First-principles data

r2SCAN predicts that Zr2Ni3Ga (P63/mmc) has a formation enthalpy of -0.52 eV per atom.
r²SCAN+rVV10 gives PbBi2Te2Se2 (R-3m) a main component Vzz of the EFG tensor at Pb of 0.00 ×10²¹ V/m², a main component Vzz of the EFG tensor at Bi of 0.46 ×10²¹ V/m², an asymmetry parameter of the electric field gradient at Bi of 0.00, a modulus of the bismuth nuclear quadrupole coupling e²Qq/h of 4.65 MHz, a frequency of the uppermost Bi NQR line of 0.775 MHz and a main component Vzz of the EFG tensor at Te of -2.74 ×10²¹ V/m².
r2SCAN gives the (103) surface of TaP (I41md) (ending in Ta over TaP) a vacuum work function of 4.14 eV.
LDA predicts that hexagonal CoB (P-6m2) has a near-Fermi-level density of states (DOS, window half-width ≈ 0.2 eV) of 0.398 states/eV per atom and an average band velocity magnitude at EF of 2.312 10⁵ m/s.